Within r2SCAN+U, monoclinic VO (C2/m) is found to have a volume of the unit cell (20 atoms) of 200.0 Å³.